- CrPt6Ga [#123], aluminum substituting for gallium (AlGa), substitution level 1/4: DFT-PBEsol energy of substitution -1.00 eV
- Cs2SO4 (cesium sulphate) [#62], calcium substituting for cesium (CaCs), Wyckoff position 4c at (0.33, 0.25, 0.91): r2SCAN with HSE06 band edges (remark: further charges may be stable) emission linewidth at 300 K for hole capture by the 0 charge state 1.18 eV
- Tl3TaSeS3 [#160]: r2SCAN+rVV10 Tl 6s orbital occupancy per atom 1.9, band center ε_6s − E_VBM of occupied Tl states -3.90 eV, Tl 6p orbital occupancy per atom 1.0, Ta 5d orbital occupancy per atom 3.6, Se 4p orbital occupancy per atom 4.5, band center ε_4p − E_VBM of occupied Se states -1.63 eV
- Be2(BO3)(OH)·H2O [#1]: r2SCAN+rVV10 single-crystal elastic constant C45 -1.2 GPa, single-crystal elastic constant C46 -1.7 GPa, single-crystal elastic constant C56 11.2 GPa
- ZnSe1−xTex (x = 0.0625)/Hg0.1875Zn0.8125S0.75Te0.25 heterostructure, strained to GaAs (110): HSE06 with spin–orbit coupling band offset CBM(Hg0.1875Zn0.8125S0.75Te0.25) − CBM(ZnSe0.9375Te0.0625) -0.366 eV, band offset VBM(ZnSe0.9375Te0.0625) − VBM(Hg0.1875Zn0.8125S0.75Te0.25) -0.110 eV, calculated band gap of ZnSe0.9375Te0.0625 2.186 eV, calculated band gap of Hg0.1875Zn0.8125S0.75Te0.25 1.710 eV
- Zn5TeSe4 [#119], selenium vacancy (VSe), 4f site at (0, 0.5, 0.65), at the chemical potential limit giving the lowest defect formation energy: r2SCAN with HSE06 band edges (remark: further charges may be stable) E_form (EF at midgap) 2.08 eV
- ZrGa2Al [#119]: hybrid DFT (HSE06) DOS near EF (about ±0.2 eV) 0.239 states/eV per atom, average Fermi velocity 8.538 10⁵ m/s
- wurtzite aluminium nitride [#186], boron–lithium defect pair (BAl–LiAl): DFT (r2SCAN) (remark: the host may rearrange around B_Al–Li_Al(+1)) E_bind (positive = bound) for (B_Al–Li_Al)⁺ formed from B_Al⁺ + Li_Al⁰ 0.62 eV
- YZnNpO6 [P-31c]: DFT (r2SCAN) volume 13.3 Å^3/atom
- BiRhSe [#198]: DFT (r2SCAN) static k value 35.0
- In3AlN4 [#8]: Meep, on r2SCAN with the gap of HSE06 zone efficiency of a planar lens at 532 nm 23.8 %
- Y2O2(CN2) (yttrium oxide carbodiimide) [#69], (0 0 1) slab: DFT (r2SCAN) E_surf 0.84 J/m2